First-principles data

r2SCAN gives orthorhombic ZrV$_{2}$N (Cmmm) a unit-cell volume of 107.1 Å³, a number of formula units Z of 2 and a volume per atom of 13.38 Å³.
revTPSS gives K3B6O10Cl (R3m) a volume of the conventional unit cell (hexagonal axes, 60 atoms) of 799.2 Å³.
PBE+D3(BJ) gives trigonal InGa$_{3}$Te$_{4}$ (P3m1) a unit cell volume (8 atoms) of 249.0 Å³ and a volume per atom of 31.13 Å³.
HSE06 gives tetragonal Ag$_{2}$CuAsSe$_{4}$ (I-4) a unit-cell volume of 394.3 Å³ and a number of atoms in the cell of 16.
r2SCAN predicts that hexagonal YZrB$_{4}$ (P6/mmm) has a unit cell volume of 66.84 Å³, a number of formula units Z of 1 and a volume per atom of 11.14 Å³.
MACE-MPA-0 (machine-learned potential) predicts that BaCa2ZnSnSiO8 (P3) has a unit cell volume of 198.7 Å³ and a number of atoms in the cell of 14.
r2SCAN gives monoclinic CdGa$_{2}$Te$_{2}$Se$_{2}$ (C2) a unit cell volume of 412.6 Å³ and a number of formula units Z of 2.
r2SCAN predicts that hexagonal Ca$_{5}$O(PO$_{4}$)$_{3}$ (P6$_{3}$/m) has a conventional cell volume of 527.9 Å³ and a number of atoms in the cell of 42.
r2SCAN+rVV10 gives orthorhombic FeCoPI (Pmm2) a cell volume (Z = 1) of 74.26 Å³.
MACE-MPA-0 (machine-learned potential) predicts that rhombohedral ScBiFe$_{2}$O$_{6}$ (R3) (remark: not the ground state) has a cell volume (hexagonal axes) of 367.8 Å³ and a number of formula units Z of 3.
MACE-MPA-0 (machine-learned potential) predicts that cubic scandium niobium iridium boride (ScNbIr6B) (F-43m, no. 216) has a volume of the conventional unit cell of 517.5 Å³ and a number of formula units Z of 4.
r2SCAN+rVV10 gives tetragonal GdCu$_{2}$Ge$_{2}$ (I4/mmm) a conventional cell volume (Z = 2) of 166.8 Å³ and a volume per atom of 16.68 Å³.